formula	space group	theory	theoretical smallest direct band-gap energy Eg,dir [eV]	theoretical electronic band gap Eg with SOC included [eV]
Pb4I7Br	P3m1	r²SCAN+rVV10	2.48	1.70